DFT results

- Hf2TiSe4 in No. 12: r2SCAN d ln M/d ln V 1.82, K 70.6 GPa